{"compound": "Lu2PtSi", "space_group": "Amm2", "method": "r2SCAN", "Lu 5d partial density of states at the Fermi level per eV per Lu atom": 0.56, "Lu 4f partial density of states at the Fermi level per eV per Lu atom": 0.005, "Pt 5d partial density of states at the Fermi level per eV per Pt atom": 0.21, "Si 3p partial density of states at the Fermi level per eV per Si atom": 0.57}
{"compound": "AuTh2", "space_group": "I4/mcm", "method": "r2SCAN", "Th 6d partial density of states at the Fermi level per eV per Th atom": 1.04, "Th 5f partial density of states at the Fermi level per eV per Th atom": 0.38, "Au 5d partial density of states at the Fermi level per eV per Au atom": 0.11}
{"compound": "Au2Ag4La3", "space_group": "C2/m", "method": "r2SCAN", "La 5d partial density of states at the Fermi level per eV per La atom": 1.38, "La 4f partial density of states at the Fermi level per eV per La atom": 0.17, "Ag 4d partial density of states at the Fermi level per eV per Ag atom": 0.040, "Au 5d partial density of states at the Fermi level per eV per Au atom": 0.065}
{"compound": "Ga2Ni3Ca", "space_group": "P6/mmm", "method": "r2SCAN", "Ca 3d partial density of states at the Fermi level per eV per Ca atom": 0.12, "Ni 3d partial density of states at the Fermi level per eV per Ni atom": 0.27, "Ga 4s partial density of states at the Fermi level per eV per Ga atom": 0.031, "Ga 4p partial density of states at the Fermi level per eV per Ga atom": 0.26}
{"compound": "SnGa3Ba", "space_group": "I4mm", "method": "r2SCAN", "Ba 5d partial density of states at the Fermi level per eV per Ba atom": 0.16, "Ga 4s partial density of states at the Fermi level per eV per Ga atom": 0.069, "Ga 4p partial density of states at the Fermi level per eV per Ga atom": 0.19, "Sn 5s partial density of states at the Fermi level per eV per Sn atom": 0.020, "Sn 5p partial density of states at the Fermi level per eV per Sn atom": 0.14}
{"compound": "Rh2Cr", "space_group": "I4/mmm", "method": "r2SCAN", "Cr 3d partial density of states at the Fermi level per eV per Cr atom": 0.69, "Rh 4d partial density of states at the Fermi level per eV per Rh atom": 1.00}
{"compound": "La3Rh4Si4", "space_group": "Immm", "method": "r2SCAN", "La 5d partial density of states at the Fermi level per eV per La atom": 0.50, "La 4f partial density of states at the Fermi level per eV per La atom": 0.078, "Rh 4d partial density of states at the Fermi level per eV per Rh atom": 0.39, "Si 3p partial density of states at the Fermi level per eV per Si atom": 0.39}
{"compound": "TiP-type HfAs", "space_group": "P63/mmc", "method": "r2SCAN", "Hf 5d partial density of states at the Fermi level per eV per Hf atom": 0.51, "As 4s partial density of states at the Fermi level per eV per As atom": 0.004, "As 4p partial density of states at the Fermi level per eV per As atom": 0.043}
{"compound": "YRuRh2C", "space_group": "P4/mmm", "method": "r2SCAN", "Y 4d partial density of states at the Fermi level per eV per Y atom": 0.069, "Ru 4d partial density of states at the Fermi level per eV per Ru atom": 0.94, "Rh 4d partial density of states at the Fermi level per eV per Rh atom": 1.09, "C 2p partial density of states at the Fermi level per eV per C atom": 0.091}
{"compound": "SrRhPt2Ga4", "space_group": "R-3m", "method": "r2SCAN", "Sr 4d partial density of states at the Fermi level per eV per Sr atom": 0.38, "Rh 4d partial density of states at the Fermi level per eV per Rh atom": 0.72, "Pt 5d partial density of states at the Fermi level per eV per Pt atom": 0.38, "Ga 4s partial density of states at the Fermi level per eV per Ga atom": 0.081, "Ga 4p partial density of states at the Fermi level per eV per Ga atom": 0.34}
{"compound": "Au3CuMg", "space_group": "C2/c", "method": "r2SCAN", "Cu 3d partial density of states at the Fermi level per eV per Cu atom": 0.094, "Au 5d partial density of states at the Fermi level per eV per Au atom": 0.065}
{"compound": "PtRh2W", "space_group": "I4/mmm", "method": "r2SCAN", "W 5d partial density of states at the Fermi level per eV per W atom": 0.55, "Rh 4d partial density of states at the Fermi level per eV per Rh atom": 0.73, "Pt 5d partial density of states at the Fermi level per eV per Pt atom": 0.65}